Computed values

* YbFeB4 (Pbam): DFT-r2SCAN bulk modulus 195 GPa
* TbAsSe (Pnma): DFT-r2SCAN bulk modulus 80 GPa
* LaMn4Si2 (Cmmm), spin polarization neglected: DFT-r2SCAN bulk modulus 149 GPa
* SrMgCu2Zn2 (P-3m1): DFT-r2SCAN bulk modulus 58 GPa
* half-Heusler DyPtBi: DFT-r2SCAN bulk modulus 100 GPa
* Ni3ZnGa3 (Ia-3d): DFT-r2SCAN bulk modulus 152 GPa
* Y3Pd12Ag (P4/mmm): DFT-r2SCAN bulk modulus 141 GPa
* InSnF6 (Fm-3m): DFT-r2SCAN bulk modulus 87 GPa
* In4GaSn2 (R-3m): DFT-r2SCAN bulk modulus 44 GPa
* CaMg2P2 (P-3m1): DFT-r2SCAN bulk modulus 61 GPa
* MoRh4 (I4/mmm): PET-MAD-S 1.6 (machine-learned potential) bulk modulus 234 GPa
* TiPdPb (F-43m): DFT-r2SCAN bulk modulus 119 GPa
* HfTeSe (P3m1): r2SCAN+rVV10 bulk modulus 31 GPa
* HfSn2SiO8 (I-4m2): DFT-PBEsol bulk modulus 186 GPa
* FeAgZn6 (P4/mmm): DFT-r2SCAN bulk modulus 109 GPa
* TiW (Fd-3m): DFT-r2SCAN bulk modulus 180 GPa
* YMgIr2CuZn (Cm): DFT-r2SCAN bulk modulus 149 GPa
* CoNi2B3 (Cmcm): DFT-r2SCAN bulk modulus 286 GPa
* SnP (tin monophosphide) (R-3m): rev-vdW-DF2 bulk modulus 37 GPa
* Sc6GeTe2S3 (C2): PET-OMat-S (machine-learned potential) bulk modulus 75 GPa
* La3ScTe4 (Cmmm): r2SCAN+rVV10 bulk modulus 62 GPa
* V8CrW3 (C2/m): DFT-PBEsol bulk modulus 233 GPa
* ZnInAlSe4 (I-4): r2SCAN+rVV10 bulk modulus 44 GPa
* Tl2Sb2O(PO4)2 (P-1): DFT-r2SCAN bulk modulus 15 GPa
* Sn3PdNi12 (P4/mmm): MACE-MPA-0 (machine-learned potential) bulk modulus 172 GPa
* LaZrNbO6 (P-31c), on the lattice of LaTiNbO6: DFT-r2SCAN bulk modulus 184 GPa
* Al3Y2GaN6 (P-6m2): DFT-PBEsol bulk modulus 160 GPa
* Hf2CuAs4 (P-4m2): PET-MAD-S 1.6 (machine-learned potential) bulk modulus 108 GPa
* SrV2O(PO4)2 (Pnma): r2SCAN+U bulk modulus 100 GPa
* Cd3TeS2 (Fdd2): r2SCAN+rVV10 bulk modulus 55 GPa
* Mn5GaSe8 (F-43m): DFT-r2SCAN bulk modulus 64 GPa
* CsNaH2 (P4/nmm): DFT-r2SCAN bulk modulus 14 GPa